Calculated properties

When Ge_Si at the NiSi(001)/Si(001) interface (1.12×10¹⁴ cm⁻²) is calculated with HSE (remark: the contact is strongly strained; an idealized interface; the same calculation in r2SCAN failed its lab check), the segregation energy from bulk Si is -0.08 eV, the energy of segregation to the interface from within NiSi is -0.46 eV and the relative solute energy in bulk NiSi (solute in bulk Si taken as zero) is 0.38 eV.

We ran HSE on P substituting for Si at the interface between Ti3SiC2(0001) and 4H-SiC(0001) (3.05×10¹⁴ cm⁻²) (remark: the reference site may not be converged; an idealized interface; the same calculation in r2SCAN failed its lab check on Si and Ge) and found that its E_seg (bulk 4H-SiC → interface) is -1.51 eV, its energy of segregation to the interface from within Ti3SiC2 is 1.15 eV and its impurity energy difference between bulk Ti3SiC2 and bulk 4H-SiC, E(Ti3SiC2) − E(4H-SiC) is -2.66 eV.

When Si in place of Ge at the interface of NiGe(212) on Ge(001) (1.55×10¹⁴ per cm²) is calculated with HSE (remark: the contact is strongly strained; an idealized interface; the same calculation in r2SCAN failed its lab check), the segregation energy from bulk Ge is -0.34 eV, the energy of segregation to the interface from within NiGe is -0.05 eV and the relative solute energy in bulk NiGe (solute in bulk Ge taken as zero) is -0.29 eV.

We ran r²SCAN on MoSi2(110)/Si(111) interface with Sb substituted for Si (0.49×10¹⁴ cm⁻²) (remark: the contact is strongly strained; an idealized interface; this method failed its lab check) and found that its segregation energy from bulk Si is -0.78 eV and its energy of segregation to the interface from within MoSi2 is -2.37 eV.